DFT results

r2SCAN+rVV10 gives Ta0.71Bi0.29O2.21 glass (remark: a learned potential made the glass) an average Bi Born effective charge Z* of 4.44 e, an average O Born effective charge Z* of -2.57 e and an average Ta Born effective charge Z* of 6.17 e. r2SCAN+rVV10 predicts that Si0.74Sr0.26O1.74 glass (remark: a learned potential made the glass) has an average O Born effective charge Z* of -1.69 e, an average Si Born effective charge Z* of 3.12 e and an average Sr Born effective charge Z* of 2.41 e. r2SCAN+rVV10 gives amorphous Si24Se76 (remark: a learned potential made the glass) an average Se Born effective charge Z* of -0.70 e and an average Si Born effective charge Z* of 2.23 e. r2SCAN+rVV10 predicts that InZnOx glass (In:Zn = 67:33) (remark: a learned potential made the glass) has an average In Born effective charge Z* of 3.21 e, an average O Born effective charge Z* of -2.13 e and an average Zn Born effective charge Z* of 2.14 e. r2SCAN+rVV10 predicts that lanthanum aluminum hafnium oxynitride glass (La0.5Al0.4Hf0.1O0.926N0.416) (remark: a learned potential made the glass) has an average Al Born effective charge Z* of 2.57 e, an average Hf Born effective charge Z* of 4.13 e, an average La Born effective charge Z* of 4.03 e, an average N Born effective charge Z* of -2.86 e and an average O Born effective charge Z* of -2.45 e. r2SCAN+rVV10 gives zirconium lutetium oxynitride glass (Zr0.67Lu0.33O0.734N0.734) (remark: a learned potential made the glass) an average Lu Born effective charge Z* of 3.67 e, an average N Born effective charge Z* of -3.31 e, an average O Born effective charge Z* of -2.71 e and an average Zr Born effective charge Z* of 4.77 e. r2SCAN+rVV10 predicts that amorphous Sn76In24 oxide (remark: a learned potential made the glass) has an average In Born effective charge Z* of 3.41 e, an average O Born effective charge Z* of -2.11 e and an average Sn Born effective charge Z* of 4.15 e. r2SCAN+rVV10 predicts that Se0.54Te0.25Si0.15Ge0.06 glass (remark: a learned potential made the glass) has an average Ge Born effective charge Z* of 2.37 e, an average Se Born effective charge Z* of -1.14 e, an average Si Born effective charge Z* of 2.39 e and an average Te Born effective charge Z* of 0.46 e. r2SCAN+rVV10 predicts that Ti0.71Pb0.2Nb0.09O1.85 glass (remark: a learned potential made the glass) has an average Nb Born effective charge Z* of 6.19 e, an average O Born effective charge Z* of -2.66 e, an average Pb Born effective charge Z* of 3.43 e and an average Ti Born effective charge Z* of 5.18 e. r2SCAN+rVV10 gives amorphous Hf70Zr19Nb11 oxide (remark: a learned potential made the glass) an average Hf Born effective charge Z* of 5.13 e, an average Nb Born effective charge Z* of 5.86 e, an average O Born effective charge Z* of -2.54 e and an average Zr Born effective charge Z* of 5.19 e. r2SCAN+rVV10 gives Al0.62Y0.21Hf0.17O1.59 glass (remark: a learned potential made the glass) an average Al Born effective charge Z* of 2.81 e, an average Hf Born effective charge Z* of 4.59 e, an average O Born effective charge Z* of -2.09 e and an average Y Born effective charge Z* of 3.71 e. r2SCAN+rVV10 predicts that gallium indium oxide glass (In/(Ga+In) = 0.43) (remark: a learned potential made the glass) has an average Ga Born effective charge Z* of 2.96 e, an average In Born effective charge Z* of 3.27 e and an average O Born effective charge Z* of -2.06 e. r2SCAN+rVV10 gives Si0.71P0.18Li0.11O1.93 glass (remark: a learned potential made the glass) an average Li Born effective charge Z* of 1.07 e, an average O Born effective charge Z* of -1.57 e, an average P Born effective charge Z* of 3.38 e and an average Si Born effective charge Z* of 3.22 e. r2SCAN+rVV10 predicts that silicon aluminum oxynitride glass (Si0.66Al0.34O0.822N0.672) (remark: a learned potential made the glass) has an average Al Born effective charge Z* of 2.80 e, an average N Born effective charge Z* of -2.23 e, an average O Born effective charge Z* of -1.90 e and an average Si Born effective charge Z* of 3.19 e. r2SCAN+rVV10 gives silicon boron aluminum oxynitride glass (Si0.78B0.13Al0.09O1.62N0.18) (remark: a learned potential made the glass) an average Al Born effective charge Z* of 2.65 e, an average B Born effective charge Z* of 2.04 e, an average N Born effective charge Z* of -1.85 e, an average O Born effective charge Z* of -1.64 e and an average Si Born effective charge Z* of 3.18 e. r2SCAN+rVV10 predicts that Se0.63Sb0.23Ge0.09In0.05 glass (remark: a learned potential made the glass) has an average Ge Born effective charge Z* of 2.61 e, an average In Born effective charge Z* of 3.12 e, an average Sb Born effective charge Z* of 3.09 e and an average Se Born effective charge Z* of -1.74 e. r2SCAN+rVV10 gives amorphous Hf37La31Al25Si7 oxide (remark: a learned potential made the glass) an average Al Born effective charge Z* of 2.83 e, an average Hf Born effective charge Z* of 4.70 e, an average La Born effective charge Z* of 4.12 e, an average O Born effective charge Z* of -2.30 e and an average Si Born effective charge Z* of 3.32 e.